DFT results

compound & space group & case & method & remark & result & expt. \\
\hline
tetragonal Ta$_{5}$W$_{4}$Au & P4/mmm & - & DFT-r2SCAN & - & interband contribution to ε$_{2}$ at 3 eV 18; interband contribution to ε$_{2}$ at 5 eV 17 & - \\
tetragonal CaLa$_{2}$MgIr & P4/mmm & - & DFT-r2SCAN & - & unscreened plasma energy of the conduction electrons 3.22 eV; lowest principal unscreened plasma frequency 2.76 eV; lowest plasmon energy 11.29 eV; solar absorptance α$_{s}$ (opaque) 43 %; daylight transmission at 10 nm thickness 30 %; hyperbolic bandwidth 0.00 eV & - \\
tetragonal LaYPt$_{4}$Ge$_{4}$ & P4mm & - & DFT-r2SCAN & - & ΔE$_{f}$ -0.98 eV/atom & - \\
orthorhombic HfNb$_{2}$Fe & Cmcm & - & DFT-r2SCAN & - & D(E$_{F}$) 0.91 per eV per atom & - \\
cubic Y$_{6}$Mg$_{23}$Rh & Fm-3m & - & DFT-r2SCAN & - & compression modulus 43 GPa & - \\
hexagonal SmCuSn & P6$_{3}$/mmc & - & DFT-r2SCAN & - & width of the spectral range with hyperbolic behavior 0.11 eV; CIE 1976 a,b chroma 12; lightness L* 71; redness (a*) 6; b* component in CIE L*a*b* color space 11; minimum plasma energy over polarizations 1.98 eV & - \\
orthorhombic La$_{3}$Ni$_{3}$Ga & Cmcm & - & DFT-r2SCAN & - & modulus of rigidity 9 GPa; modulus of elasticity in tension 27 GPa & - \\
Y2CrTiO6 & P21/c & - & r²SCAN+U & - & avg. spin mag. moment per Cr (own + induced) 3 μ_B; avg. spin mag. moment per Ti (own + induced) 1 μ_B & - \\
monoclinic Fe$_{2}$Pd$_{6}$Ag & C2/m & - & DFT-r2SCAN & - & ΔE$_{f}$ -0.12 eV/atom & - \\
tetragonal BaCoNiP$_{2}$ & I-4m2 & - & DFT-r2SCAN & - & d(log moment)/d(log volume) 1.24; inverse volume compressibility 82.8 GPa & - \\
orthorhombic Sr$_{2}$HfS$_{4}$ & Pbam & - & r²SCAN+rVV10 and r²SCAN & - & strongest infrared line wavenumber 144 1/cm; maximum IR mode intensity 883 km/mol; total infrared intensity 3282 km/mol; highest infrared-active longitudinal optical mode frequency 344 1/cm & - \\
W3Te4Se2 & P-6m2 & - & r²SCAN + SOC & - & spin-splitting energy ΔE (VB) 470 meV; spin splitting Δ$_{CB}$ 18 meV & - \\
P21/c La2Si2O7(011) on P4/nmm SnO(001) & - & - & r²SCAN+rVV10 & - & work of separation 0.31 J/m^2; shortest distance across the interface 3.41 Å; interface dipole barrier -0.67 eV & - \\
Ge & - & interstitial Ti diffusion, q=+1, unpaired electrons: 3 & DFT-r2SCAN & - & migration energy for three-dimensional diffusion 1.24 eV & - \\
hexagonal Tb$_{6}$CrTe$_{2}$ & P-62m & double counting: fixed, bands: r2scan, kelvin: 600 & r²SCAN+DMFT at 600 K with a fixed double counting, paramagnetic & 4f levels left out; 4f moments left out & DMFT gap in the paramagnetic phase 0.0 eV; local magnetic moment at long times in dynamical mean-field theory 2.07 μ_B; instantaneous on-site magnetic moment m$_{inst}$ (DMFT) 2.89 μ_B & - \\
amorphous GeO (atomic ratio Ge:O = 33.3:66.7) & - & In substituting for Ge, avg. over sites & DFT-HSE06 & this method failed its lab check; a learned potential made the glass; only 2 of 6 sites gave a value & trap level E$_{t}$ − E$_{v}$ (2-/-) 6.05 eV; trap depth E$_{c}$ − E$_{t}$ (2-/-) -0.78 eV & - \\
NaPO3 & P-1 & Na vacancy, site 2i at 0.06 0.25 0.28 & r²SCAN with HSE06 band edges & further charges may be stable & photoluminescence linewidth at room temperature for recombination of a conduction-band electron with the defect in charge state 0 0.92 eV & - \\
rhombohedral Sr$_{2}$NiRuZn$_{6}$ & R-3m & - & DFT-r2SCAN & - & Bader partial charge averaged over Sr sites 1.41 e; Bader partial charge averaged over Ni sites -0.69 e; Bader partial charge averaged over Ru sites -1.06 e; Bader partial charge averaged over Zn sites -0.18 e & - \\
rhombohedral LiSc(TeO$_{3}$)$_{2}$ & R3 & - & r²SCAN+D4 & - & mass density 4.44 g/cm^3; energy above the convex hull of competing phases 38 meV per atom & - \\
orthorhombic SrNi$_{2}$Ga$_{5}$ & Immm & - & DFT-r2SCAN & - & reflectance dip wavelength 420 nm; minimum reflectance of the dip 46 % & - \\
rhombohedral CdZn$_{6}$Te$_{7}$ & R3m & neutral Te vacancy (site 5 of 7), 42 atoms per supercell, pure elements as reference & SevenNet-l3i5 (machine-learned potential) & - & formation energy 2.70 eV & - \\
α-MnS & - & - & r²SCAN and HSE06 & - & static relative permittivity 22.6 & static permittivity = 20 (α) \\
TiAlEu2O6 & P21/c, monoclinic & - & DFT-r2SCAN & - & theoretical band gap 0.00 eV & - \\
triclinic BaCoNb$_{2}$O$_{8}$ & P-1 & at T = 300 K & r²SCAN+U & - & median heat-carrier speed in the least thermally conductive direction 1.3 km/s; median phonon scattering time for heat-carrying modes in the direction of poorest heat conduction 3.3 ps & - \\
Zn2Fe3Ge & R-3m & spins 120° order & DFT-PBEsol & - & average DOS within approximately ±0.2 eV of the Fermi level 1.146 states/eV per atom; max. atomic spin moment m$_{s}$ 1.592 μ_B; energy relative to the FM-initialized state 206.3 meV per Fe atom & - \\
monoclinic NbO$_{2}$ & P2$_{1}$/c & at T = 300 K & DFT-r2SCAN & - & phonon frequency below which 50% of the heat is carried 88 1/cm; phonon frequency below which 90% of the heat is carried 251 1/cm & - \\
monoclinic C$_{8}$H$_{12}$N$_{6}$O$_{7}$ & P2$_{1}$ & - & r²SCAN + SOC & - & band gap E$_{g}$ including spin-orbit coupling (r2SCAN) 2.26 eV & - \\
Ca3RhBi3 & C2/m & - & r²SCAN+rVV10 & - & Bader partial charge averaged over Ca sites 1.37 e; Bader partial charge averaged over Rh sites -1.01 e; Bader partial charge averaged over Bi sites -1.03 e & - \\
triclinic LiF$_{2}$ & P-1 & - & DFT-r2SCAN & without LO-TO splitting & top zone-centre optical mode 839 1/cm & - \\
Cs2AgGa3F12 & R-3m & - & DFT-r2SCAN & - & ΔE$_{hull}$ 0.0 meV per atom; energy of cohesion 4.11 eV/atom; mass density 4.71 g/cm^3 & - \\
rhombohedral Am$_{2}$Zr$_{7}$O$_{16}$ & R-3 & - & DFT-r2SCAN & - & onset of opposite-spin states below the top of the valence band 4.28 eV; absolute difference between majority- and minority-spin CBM energies 0.22 eV & - \\
orthorhombic BaTb$_{2}$ZnO$_{5}$ & Pnma & - & DFT-r2SCAN & - & m$_{h}$* (∥ b) 0.60 m₀; effective hole mass parallel to a 0.90 m₀; hole effective mass along the c axis 11 m₀ & - \\